Calculations on the barium titanium oxide Ba<sub>3</sub>TiO<sub>5</sub> (P4/ncc) with r²SCAN+U yield an ω<sub>max</sub>(Γ) without LO-TO splitting of 789 cm⁻¹, a fraction of the total IR intensity in the strongest line of 27 %, a band strength A of the most intense infrared absorption of 1779 km/mol per formula unit, a total integrated infrared absorption intensity per unit volume of 41.37 km/mol per Å³ and a frequency of the most intense IR-active mode of 699 cm⁻¹.
Calculations on intermetallic YMg<sub>9</sub> (P-6m2) with r²SCAN yield an ω<sub>max</sub>(Γ) without LO-TO splitting of 264 cm⁻¹, a lowest optic-mode frequency ω<sub>opt</sub>,min of 40 cm⁻¹ and a ν(Y) for oscillation in unison with its own images of 73 cm⁻¹.
Calculations on the yttrium nickel carbide Y<sub>4</sub>Ni<sub>13</sub>C<sub>4</sub> (Cmmm) with r²SCAN yield an ω<sub>max</sub>(Γ) without LO-TO splitting of 1363 cm⁻¹, a lowest optic-mode frequency ω<sub>opt</sub>,min of 70 cm⁻¹ and a ν(Y) for oscillation in unison with its own images of 149.1 cm⁻¹.
Calculations on the yttrium titanium tin oxide Y<sub>4</sub>Ti<sub>3</sub>SnO<sub>14</sub> (R-3m) with r²SCAN yield an ω<sub>max</sub>(Γ) without LO-TO splitting of 784 cm⁻¹.